At the DFT-PBEsol level, Si substituting for Ge in Mn3Cu4Ge2 [P-62m] (1 in 6) shows a density of states within about 0.4 eV of the Fermi energy of 0.601 states/eV per atom, a spin polarization near the Fermi level of -32.44 %, a total spin moment per cell of 26.65 μ_B and a highest spin magnetic moment among all atomic sites of 2.977 μ_B.
At the rMS-RPBEl level, TiTa5Pt2 [P-4m2] shows a density of states within about 0.4 eV of the Fermi energy of 0.805 states/eV per atom.
At the r²SCAN+SOC level, Sc7Cl12 [R-3, no. 148] shows a density of states within about 0.4 eV of the Fermi energy of 0.718 states/eV per atom.
At the BLYP level, MgZr2In [P4/mmm, no. 123] shows a density of states within about 0.4 eV of the Fermi energy of 0.855 states/eV per atom.
According to DFT (LDA), Mg4GaPb [P4/mmm, no. 123] has a density of states within about 0.4 eV of the Fermi energy of 0.332 states/eV per atom.
According to DFT-r2SCAN, TaNb2Ru6Pt3 [C2/m, no. 12] has a density of states within about 0.4 eV of the Fermi energy of 0.680 states/eV per atom, a highest zone-center phonon frequency of the computed cell of 233.2 1/cm and an excess enthalpy over a mechanical mixture of P4/mmm NbRu2Pt and P4/mmm TaRu2Pt of -0.045 meV atom⁻¹.
At the TM level, Sc3Zr2TiCo6 [Cmmm] shows a density of states within about 0.4 eV of the Fermi energy of 0.487 states/eV per atom, a spin polarization near the Fermi level of 49.98 % and a highest spin magnetic moment among all atomic sites of 0.994 μ_B.
At the BEEF-vdW level, TiSn2NbS8 [P3m1, no. 156] shows a density of states within about 0.4 eV of the Fermi energy of 0.299 states/eV per atom.
At the DFT-r2SCAN level, Zn substituting for Pd (next to 6 Hg and 3 La) in LaPdHg [P31m] (1 in 9) shows a density of states within about 0.4 eV of the Fermi energy of 0.654 states/eV per atom.
At the DFT-PBEsol level, CoIrF6 [R-3, no. 148] shows a density of states within about 0.4 eV of the Fermi energy of 0.776 states/eV per atom, a spin polarization near the Fermi level of -55.87 % and a highest spin magnetic moment among all atomic sites of 2.743 μ_B.
At the DFT-PBEsol level, Nb2C (diniobium carbide) [P-3m1, no. 164] shows a density of states within about 0.4 eV of the Fermi energy of 0.509 states/eV per atom.
According to GAM, PbCoS2 [P4/nmm, no. 129] (FM) has a density of states within about 0.4 eV of the Fermi energy of 0.648 states/eV per atom and a spin polarization near the Fermi level of -20.38 %.
According to r²SCAN+rVV10, Zr2Se3Te [P-6m2, no. 187] (cell parameters taken from Nb2Se3Te) has a density of states within about 0.4 eV of the Fermi energy of 0.491 states/eV per atom.
At the DFT-HSE06 level, Lu2AsTe [P3m1] shows a density of states within about 0.4 eV of the Fermi energy of 0.337 states/eV per atom.
According to DFT-HSE06, a neutral Pt-on-Co antisite in Sc2Co3Pt [R-3m, no. 166] (simulation box of 24 atoms) has a density of states within about 0.4 eV of the Fermi energy of 0.383 states/eV per atom, a spin polarization near the Fermi level of -13.58 %, a total spin moment per cell of 13.6 μ_B and a highest spin magnetic moment among all atomic sites of 1.876 μ_B.
According to DFT (LDA), a neutral C vacancy (next to 3 Ti and 3 V) in WTi2VC4 [R-3m] (32-atom cell) has a density of states within about 0.4 eV of the Fermi energy of 0.397 states/eV per atom.